First-principles data

ordered InP₀.₅Sb₀.₅ (R3m) | PBEsol | lowest optical phonon at the zone centre (negative if imaginary) 39.42 cm⁻¹ | mean linear thermal expansion coefficient at 300 K 5.600 10⁻⁶/K | mean Grüneisen parameter at 300 K 0.658 | heat capacity at constant pressure at 300 K 47.34 J/(mol K) | entropy at 298.15 K 77.24 J/(mol K)
rock salt BaO | r2SCAN, quasi-harmonic to first order, at constant pressure, with the electrons' part, if any | heat capacity at constant pressure at 300 K by r2SCAN 48.2 J/(mol K) [measured: heat capacity 47.5 J/(mol K) (298.15 K)]
PtCuAl2 (P2/m) | PBEsol | lowest optical phonon at the zone centre (negative if imaginary) 106.5 cm⁻¹ | mean linear thermal expansion coefficient at 300 K 13.30 10⁻⁶/K | mean Grüneisen parameter at 300 K 2.265 | heat capacity at constant pressure at 300 K 95.16 J/(mol K) | entropy at 298.15 K 125.88 J/(mol K)
rock salt AgBr (Fm3̄m), at p = 8 GPa | PBEsol | mean linear thermal expansion coefficient at 300 K 12.56 10⁻⁶/K | mean Grüneisen parameter at 300 K 1.761 | heat capacity at constant pressure at 300 K 49.66 J/(mol K) | entropy at 298.15 K 92.50 J/(mol K) [measured: AgBr (Fm-3m) at ambient pressure: heat capacity 52.4 J/(mol K) (298 K); AgBr (NaCl type, Fm-3m) at ambient pressure: linear thermal expansion coefficient 35 10⁻⁶/K; AgBr (bromargyrite, Fm-3m) at ambient pressure: standard entropy 25.6 cal/(mol K) (298 K); AgBr (rock salt, Fm-3m) at ambient pressure: Grüneisen parameter 2.354 (298 K)]